At the HSE06 + spin-orbit coupling level, holes in SiPN3 in P21 shows a Seebeck coefficient at 600 K (doping 1e+18 per cm³) of 755 μV/K, a Seebeck coefficient at 600 K (doping 1e+19 per cm³) of 557 μV/K, a Seebeck coefficient at 600 K (doping 1e+20 per cm³) of 360 μV/K and a Seebeck coefficient at 600 K (doping 1e+21 per cm³) of 172 μV/K. At the HSE06 + spin-orbit coupling level, holes in Pd2GeO6 in C2/m shows a Seebeck coefficient at 600 K (doping 1e+18 per cm³) of 797 μV/K, a Seebeck coefficient at 600 K (doping 1e+19 per cm³) of 599 μV/K, a Seebeck coefficient at 600 K (doping 1e+20 per cm³) of 401 μV/K and a Seebeck coefficient at 600 K (doping 1e+21 per cm³) of 210 μV/K.